First-principles data

| formula | space group | functional | result |
|---|---|---|---|
| ZrTi2Pd4As4 | Pm | r²SCAN | N_4d(E_F) of Zr in states/(eV·Zr atom) 0.29; N_3d(E_F) of Ti in states/(eV·Ti atom) 0.45; N_4d(E_F) of Pd in states/(eV·Pd atom) 0.085; N_4s(E_F) of As in states/(eV·As atom) 0.004; N_4p(E_F) of As in states/(eV·As atom) 0.070 |
| monoclinic Ag₂Au₃Zn₈ | C2/m, #12 | r²SCAN | N_4d(E_F) of Ag in states/(eV·Ag atom) 0.035; N_5d(E_F) of Au in states/(eV·Au atom) 0.049; N_3d(E_F) of Zn in states/(eV·Zn atom) 0.004 |
| cubic Ti₆GaSn | Pm-3, #200 | r²SCAN | N_3d(E_F) of Ti in states/(eV·Ti atom) 0.94; N_4s(E_F) of Ga in states/(eV·Ga atom) 0.015; N_4p(E_F) of Ga in states/(eV·Ga atom) 0.26; N_5s(E_F) of Sn in states/(eV·Sn atom) 0.018; N_5p(E_F) of Sn in states/(eV·Sn atom) 0.18 |
| monoclinic VSI | P2₁/m, #11 | r²SCAN+rVV10 | N_3d(E_F) of V in states/(eV·V atom) 0.46; N_3p(E_F) of S in states/(eV·S atom) 0.13; N_5p(E_F) of I in states/(eV·I atom) 0.20 |
| monoclinic In₅Te₆ | C2/m, #12 | r²SCAN+rVV10 | N_5s(E_F) of In in states/(eV·In atom) 0.19; N_5p(E_F) of In in states/(eV·In atom) 0.11; N_5s(E_F) of Te in states/(eV·Te atom) 0.013; N_5p(E_F) of Te in states/(eV·Te atom) 0.18 |
| hexagonal LaPd₂Pt₃ | P6/mmm, #191 | r²SCAN | N_5d(E_F) of La in states/(eV·La atom) 0.20; N_4f(E_F) of La in states/(eV·La atom) 0.038; N_4d(E_F) of Pd in states/(eV·Pd atom) 0.62; N_5d(E_F) of Pt in states/(eV·Pt atom) 0.82 |
| monoclinic Rh₃PtGe₄ | Pm, #6 | r²SCAN | N_4d(E_F) of Rh in states/(eV·Rh atom) 0.33; N_5d(E_F) of Pt in states/(eV·Pt atom) 0.13; N_4s(E_F) of Ge in states/(eV·Ge atom) 0.028; N_4p(E_F) of Ge in states/(eV·Ge atom) 0.21 |
| tetragonal ScNi₂Ge₂ | P4/nmm, #129 | r²SCAN | N_3d(E_F) of Sc in states/(eV·Sc atom) 0.75; N_3d(E_F) of Ni in states/(eV·Ni atom) 0.60; N_4s(E_F) of Ge in states/(eV·Ge atom) 0.026; N_4p(E_F) of Ge in states/(eV·Ge atom) 0.31 |
| hexagonal BaSr₂Ga₂Al₃ | P6₃/mmc, #194 | r²SCAN | N_5d(E_F) of Ba in states/(eV·Ba atom) 0.16; N_4d(E_F) of Sr in states/(eV·Sr atom) 0.43; N_4s(E_F) of Ga in states/(eV·Ga atom) 0.018; N_4p(E_F) of Ga in states/(eV·Ga atom) 0.37; N_3p(E_F) of Al in states/(eV·Al atom) 0.25 |
| trigonal TiTa₄Nb | P-3m1, #164 | r²SCAN | N_3d(E_F) of Ti in states/(eV·Ti atom) 1.58; N_5d(E_F) of Ta in states/(eV·Ta atom) 1.04; N_4d(E_F) of Nb in states/(eV·Nb atom) 1.09 |
| rhombohedral Sc₄Rh₂Pt | R-3m, #166 | r²SCAN | N_3d(E_F) of Sc in states/(eV·Sc atom) 0.52; N_4d(E_F) of Rh in states/(eV·Rh atom) 0.14; N_5d(E_F) of Pt in states/(eV·Pt atom) 0.050 |
| ZrAuGaSn | Pmmm | r²SCAN | N_4d(E_F) of Zr in states/(eV·Zr atom) 0.73; N_5d(E_F) of Au in states/(eV·Au atom) 0.10; N_4s(E_F) of Ga in states/(eV·Ga atom) 0.073; N_4p(E_F) of Ga in states/(eV·Ga atom) 0.19; N_5s(E_F) of Sn in states/(eV·Sn atom) 0.040; N_5p(E_F) of Sn in states/(eV·Sn atom) 0.28 |
| orthorhombic Y₂Ir₅B₄ | Fmmm, #69 | r²SCAN | N_4d(E_F) of Y in states/(eV·Y atom) 0.62; N_5d(E_F) of Ir in states/(eV·Ir atom) 0.20; N_2p(E_F) of B in states/(eV·B atom) 0.12 |
| La3SbPN | P21/m | r²SCAN+rVV10 | N_5d(E_F) of La in states/(eV·La atom) 0.010; N_4f(E_F) of La in states/(eV·La atom) 0.003; N_5s(E_F) of Sb in states/(eV·Sb atom) 0.00; N_5p(E_F) of Sb in states/(eV·Sb atom) 0.034; N_3p(E_F) of P in states/(eV·P atom) 0.007; N_2p(E_F) of N in states/(eV·N atom) 0.002 |
| orthorhombic Sr₆PtAg₅ | Cmmm, #65 | r²SCAN | N_4d(E_F) of Sr in states/(eV·Sr atom) 0.95; N_5d(E_F) of Pt in states/(eV·Pt atom) 0.12; N_4d(E_F) of Ag in states/(eV·Ag atom) 0.028 |
| trigonal PdPtAl₃ | P3m1, #156 | r²SCAN | N_4d(E_F) of Pd in states/(eV·Pd atom) 0.084; N_5d(E_F) of Pt in states/(eV·Pt atom) 0.099; N_3p(E_F) of Al in states/(eV·Al atom) 0.17 |
| tetragonal BaMgAu₅Si₂ | P4/mmm, #123 | r²SCAN | N_5d(E_F) of Ba in states/(eV·Ba atom) 0.48; N_5d(E_F) of Au in states/(eV·Au atom) 0.064; N_3p(E_F) of Si in states/(eV·Si atom) 0.40 |
| tetragonal VZnAl₂ | I-4m2, #119 | r²SCAN | N_3d(E_F) of V in states/(eV·V atom) 0.87; N_3d(E_F) of Zn in states/(eV·Zn atom) 0.015; N_3p(E_F) of Al in states/(eV·Al atom) 0.14 |
| orthorhombic Ni₅Rh₆Ga | Immm, #71 | r²SCAN | N_3d(E_F) of Ni in states/(eV·Ni atom) 1.07; N_4d(E_F) of Rh in states/(eV·Rh atom) 0.97; N_4s(E_F) of Ga in states/(eV·Ga atom) 0.081; N_4p(E_F) of Ga in states/(eV·Ga atom) 0.18 |
| Zr8Pd3Au | P4/mmm | r²SCAN | N_4d(E_F) of Zr in states/(eV·Zr atom) 0.61; N_4d(E_F) of Pd in states/(eV·Pd atom) 0.26; N_5d(E_F) of Au in states/(eV·Au atom) 0.086 |
| ScPd2Zn3 | P6/mmm | r²SCAN | N_3d(E_F) of Sc in states/(eV·Sc atom) 1.42; N_4d(E_F) of Pd in states/(eV·Pd atom) 0.14; N_3d(E_F) of Zn in states/(eV·Zn atom) 0.012 |
| Y3Mg3CuGe2 | P-62m | r²SCAN | N_4d(E_F) of Y in states/(eV·Y atom) 0.40; N_3d(E_F) of Cu in states/(eV·Cu atom) 0.018; N_4s(E_F) of Ge in states/(eV·Ge atom) 0.002; N_4p(E_F) of Ge in states/(eV·Ge atom) 0.087 |
| orthorhombic ScAg₅Zn₂ | Amm2, #38 | r²SCAN | N_3d(E_F) of Sc in states/(eV·Sc atom) 2.14; N_4d(E_F) of Ag in states/(eV·Ag atom) 0.078; N_3d(E_F) of Zn in states/(eV·Zn atom) 0.010 |
| orthorhombic La₂IrIn | Cmcm, #63 | r²SCAN | N_5d(E_F) of La in states/(eV·La atom) 0.61; N_4f(E_F) of La in states/(eV·La atom) 0.066; N_5d(E_F) of Ir in states/(eV·Ir atom) 0.16; N_5s(E_F) of In in states/(eV·In atom) 0.026; N_5p(E_F) of In in states/(eV·In atom) 0.60 |
| rhombohedral MnCr₄Te₈ | R-3m, #166 | r²SCAN+rVV10 | N_3d(E_F) of Mn in states/(eV·Mn atom) 0.12; N_3d(E_F) of Cr in states/(eV·Cr atom) 0.20; N_5s(E_F) of Te in states/(eV·Te atom) 0.008; N_5p(E_F) of Te in states/(eV·Te atom) 0.37 |
| orthorhombic Na₂LiMnAs₂ | Ibam, #72 | r²SCAN | N_3d(E_F) of Mn in states/(eV·Mn atom) 0.24; N_4s(E_F) of As in states/(eV·As atom) 0.010; N_4p(E_F) of As in states/(eV·As atom) 0.48 |
| orthorhombic AgTaS₃ | Cmcm, #63 | r²SCAN | N_4d(E_F) of Ag in states/(eV·Ag atom) 0.006; N_5d(E_F) of Ta in states/(eV·Ta atom) 0.021; N_3p(E_F) of S in states/(eV·S atom) 0.009 |
| orthorhombic MgAg₄Ga₂ | Fddd, #70 | r²SCAN | N_4d(E_F) of Ag in states/(eV·Ag atom) 0.039; N_4s(E_F) of Ga in states/(eV·Ga atom) 0.069; N_4p(E_F) of Ga in states/(eV·Ga atom) 0.36 |
| orthorhombic VNi₅Ir₆ | Immm, #71 | r²SCAN | N_3d(E_F) of V in states/(eV·V atom) 0.66; N_3d(E_F) of Ni in states/(eV·Ni atom) 0.86; N_5d(E_F) of Ir in states/(eV·Ir atom) 0.89 |
| orthorhombic LaAg₃ | Pmmn, #59 | r²SCAN | N_5d(E_F) of La in states/(eV·La atom) 0.97; N_4f(E_F) of La in states/(eV·La atom) 0.097; N_4d(E_F) of Ag in states/(eV·Ag atom) 0.036 |
| SrTaRh2 | P4/mmm | r²SCAN | N_4d(E_F) of Sr in states/(eV·Sr atom) 0.71; N_5d(E_F) of Ta in states/(eV·Ta atom) 1.05; N_4d(E_F) of Rh in states/(eV·Rh atom) 0.50 |
| hexagonal BaMn₂Al₉ | P6/mmm, #191 | r²SCAN | N_5d(E_F) of Ba in states/(eV·Ba atom) 0.19; N_3d(E_F) of Mn in states/(eV·Mn atom) 0.50; N_3p(E_F) of Al in states/(eV·Al atom) 0.17 |